GeMgP2 (space group P-4m2) / DFT-r2SCAN / energy difference ΔE with respect to the I-42d ordered configuration 68.18 meV/atom